DFT results

[PET-OMat-S (machine-learned potential)] rock-salt HgTe: conventional cell volume = 232.5 Å³, number of formula units Z = 4
[PET-MAD-S 1.6+D3(BJ) (machine-learned potential)] HgMgSeTe (R3m): volume of the conventional unit cell (hexagonal axes, 12 atoms) = 366.5 Å³
[r²SCAN] distorted-rutile NbO₂ (I4₁/a): unit cell volume = 1129 Å³, number of formula units Z = 32, volume per atom = 11.76 Å³
[vdW-DF3-opt2] Ge1 Ir1 W1 (F4̄3m): cell volume = 207.9 Å³, number of atoms in the cell = 12
[PBE] Br1 K1 N1 O8 Rb1 (F222): conventional cell volume (48 atoms) = 834.4 Å³, volume per atom = 17.38 Å³
[HSE06] Al1 Ca2 Zn7 (P4̄m2): volume of the unit cell = 194.7 Å³, number of formula units Z = 1
[PBEsol] Cd1 Sb2 (I4₁22): volume of the conventional unit cell (12 atoms) = 367.5 Å³
[r²SCAN] Tc3 Ti1 (Fm3̄m): volume of the conventional unit cell = 232.3 Å³, number of atoms in the cell = 16, volume per atom = 14.52 Å³
[PBEsol] Bi1 Fe2 Sb1 V2 (P4̄m2): cell volume = 96.97 Å³, number of atoms in the cell = 6
[r²SCAN] LiRhH3 (Pm-3m): volume of the unit cell = 39.25 Å³, number of atoms in the cell = 5
[r²SCAN] Mg1 S1 (P4₂/mmc): cell volume V (Z = 2) = 92.32 Å³, volume per atom = 23.08 Å³
[r2SCAN+rVV10] C₁₀H₈O₅ (P1̄): unit cell volume = 444.8 Å³, number of formula units Z = 2